According to DFT (r2SCAN), Rb6K2Na3InAl4F24 (space group R3m) has a density of 3.80 g/cm3, an energy above the convex hull of competing phases of 22 meV atom⁻¹ and a cohesive energy of 4.56 eV/atom.
At the hybrid DFT (HSE06) level, Ge-site Fe (FeGe) in stannite ZnCu₂GeS₄ (on 1 of 4 sublattice sites) shows a calculated largest energy gap near the Fermi level of 1.137 eV, a calculated ε(lowest unoccupied) − ε(highest occupied) of 0.000 eV, a net spin magnetization integrated over the cell of 4 Bohr magnetons and a highest spin magnetic moment among all atomic sites of 3.804 Bohr magnetons. As measured, undoped ZnCu2GeS4 (stannite, I-42m) has a band gap of 2.25 eV (300 K, direct).
According to DFT (r2SCAN), Ni3GeSe2S2 (space group C2) has an average Bader volume of Ni of 13.4 Å³, an average Bader volume of Ge of 15.2 Å³, an average Bader volume of Se of 25.0 Å³ and an average Bader volume of S of 21.8 Å³.
According to r²SCAN with HSE06 band edges, N on Si's site in K-phase YSiO2N (space group C2/c) (site 8f at 0.22 0.46 0.12, in the growth that favours it most) (remark: further charges may be stable; By its imaginary polar vibration the perfect crystal would distort at 0 K, and these numbers are for the undistorted form) has a defect formation energy at the valence band maximum (q = +1) of 5.25 eV, a defect formation energy at the valence band maximum (q = 0) of 7.93 eV, a defect formation energy at the valence band maximum (q = -1) of 10.08 eV, a defect formation energy at the valence band maximum (q = -2) of 13.78 eV and a defect formation energy at the valence band maximum (q = -3) of 17.44 eV.